First-principles data

When BiCdHf in P4/nmm, No. 129 is calculated with PBEsol, the electron-phonon-coupling-weighted log-average phonon energy is 9.6 meV and the λep⟨(ħω)²⟩ is 27 meV².

When BiRuZr in F-43m, No. 216 is calculated with PBEsol, the electron-phonon-coupling-weighted log-average phonon energy is 13.1 meV, the London penetration depth λL in the clean limit is 64 nm, the ξ0 (clean limit) is 50 nm, the relative width of the superconducting gap distribution on the Fermi surface is 29 % and the λep⟨(ħω)²⟩ is 189 meV².

When GaCu2Sr in R-3m, No. 166 is calculated with PBEsol, the electron-phonon-coupling-weighted log-average phonon energy is 10.0 meV, the London penetration depth λL in the clean limit is 40 nm, the ξ0 (clean limit) is 2789 nm and the λep⟨(ħω)²⟩ is 65 meV².

When ZnAuGe in F-43m, No. 216 is calculated with PBEsol, the electron-phonon-coupling-weighted log-average phonon energy is 7.7 meV, the London penetration depth λL in the clean limit is 36 nm, the ξ0 (clean limit) is 924 nm, the relative width of the superconducting gap distribution on the Fermi surface is 17 % and the λep⟨(ħω)²⟩ is 89 meV².

We ran PBEsol on Ti4Li2N5 in P-3m1, No. 164 and found that its electron-phonon-coupling-weighted log-average phonon energy is 31.2 meV, its London penetration depth λL in the clean limit is 61 nm, its ξ0 (clean limit) is 30 nm, its relative width of the superconducting gap distribution on the Fermi surface is 30 % and its λep⟨(ħω)²⟩ is 1200 meV².

When Ni2ScP2 in I4/mmm, No. 139 is calculated with PBEsol, the electron-phonon-coupling-weighted log-average phonon energy is 23.0 meV and the λep⟨(ħω)²⟩ is 176 meV².

We ran PBEsol on LuYAg2 in Fm-3m and found that its electron-phonon-coupling-weighted log-average phonon energy is 8.8 meV and its λep⟨(ħω)²⟩ is 38 meV².

We ran PBEsol on Pd6CeLi in Fm-3m, No. 225 and found that its electron-phonon-coupling-weighted log-average phonon energy is 10.2 meV and its λep⟨(ħω)²⟩ is 37 meV².

When Be2LiP2 in P-3m1, No. 164 is calculated with r2SCAN, the electron-phonon-coupling-weighted log-average phonon energy is 18.2 meV, the defect-free London length λL with the r2SCAN functional is 59 nm, the coherence length ξ of the defect-free superconductor calculated with the r2SCAN functional is 89 nm, the spread of SC gap Δ(k) over the FS, r2SCAN is 25 % and the λep⟨(ħω)²⟩ with the r²SCAN functional is 860 meV².

We ran PBEsol on Th2Pb in I4/mcm and found that its electron-phonon-coupling-weighted log-average phonon energy is 8.4 meV and its λep⟨(ħω)²⟩ is 30 meV².

We ran PBEsol on NbO in Pm-3m and found that its electron-phonon-coupling-weighted log-average phonon energy is 26.7 meV, its London penetration depth λL in the clean limit is 43 nm, its ξ0 (clean limit) is 401 nm, its relative width of the superconducting gap distribution on the Fermi surface is 96 % and its λep⟨(ħω)²⟩ is 500 meV².

When BaRa3 in Pm-3m, No. 221 is calculated with PBEsol, the electron-phonon-coupling-weighted log-average phonon energy is 4.2 meV and the λep⟨(ħω)²⟩ is 8 meV².

When SnIrLi2 in F-43m, No. 216 is calculated with PBEsol, the electron-phonon-coupling-weighted log-average phonon energy is 11.9 meV and the λep⟨(ħω)²⟩ is 164 meV².

When CaPdCd2 in Cmcm is calculated with PBEsol, the electron-phonon-coupling-weighted log-average phonon energy is 10.2 meV and the λep⟨(ħω)²⟩ is 55 meV².

We ran PBEsol on Th2CN in R-3m, No. 166 and found that its electron-phonon-coupling-weighted log-average phonon energy is 26.4 meV, its London penetration depth λL in the clean limit is 52 nm, its ξ0 (clean limit) is 265 nm, its relative width of the superconducting gap distribution on the Fermi surface is 37 % and its λep⟨(ħω)²⟩ is 516 meV².

We ran PBEsol on BiTh2LaSb2 in P-3m1, No. 164 and found that its electron-phonon-coupling-weighted log-average phonon energy is 10.0 meV and its λep⟨(ħω)²⟩ is 36 meV².

When CaRhGe2 in Cmcm is calculated with PBEsol, the electron-phonon-coupling-weighted log-average phonon energy is 9.2 meV, the London penetration depth λL in the clean limit is 55 nm, the ξ0 (clean limit) is 116 nm, the relative width of the superconducting gap distribution on the Fermi surface is 28 % and the λep⟨(ħω)²⟩ is 138 meV².

We ran PBEsol on AgTh2 in I4/mcm, No. 140 and found that its electron-phonon-coupling-weighted log-average phonon energy is 7.8 meV, its London penetration depth λL in the clean limit is 63 nm, its ξ0 (clean limit) is 86 nm, its relative width of the superconducting gap distribution on the Fermi surface is 24 % and its λep⟨(ħω)²⟩ is 60 meV².

We ran PBEsol on W2B in I4/m and found that its electron-phonon-coupling-weighted log-average phonon energy is 19.5 meV, its London penetration depth λL in the clean limit is 45 nm, its ξ0 (clean limit) is 79 nm, its relative width of the superconducting gap distribution on the Fermi surface is 43 % and its λep⟨(ħω)²⟩ is 502 meV².

We ran PBEsol on PtLiTe in F-43m, No. 216 and found that its electron-phonon-coupling-weighted log-average phonon energy is 9.4 meV, its London penetration depth λL in the clean limit is 44 nm, its ξ0 (clean limit) is 344 nm, its relative width of the superconducting gap distribution on the Fermi surface is 23 % and its λep⟨(ħω)²⟩ is 152 meV².

We ran PBEsol on GaAl in P63/mmc and found that its electron-phonon-coupling-weighted log-average phonon energy is 12.5 meV, its London penetration depth λL in the clean limit is 24 nm, its ξ0 (clean limit) is 252 nm, its relative width of the superconducting gap distribution on the Fermi surface is 28 % and its λep⟨(ħω)²⟩ is 234 meV².

When Ti2NH in P3m1 is calculated with PBEsol, the electron-phonon-coupling-weighted log-average phonon energy is 35.0 meV and the λep⟨(ħω)²⟩ is 455 meV².

When PtPo2 in P-3m1, No. 164 is calculated with PBEsol, the electron-phonon-coupling-weighted log-average phonon energy is 8.8 meV, the London penetration depth λL in the clean limit is 44 nm, the ξ0 (clean limit) is 6617 nm and the λep⟨(ħω)²⟩ is 42 meV².

We ran PBEsol on AlV4GeC2 in P-6m2, No. 187 and found that its electron-phonon-coupling-weighted log-average phonon energy is 31.5 meV and its λep⟨(ħω)²⟩ is 376 meV².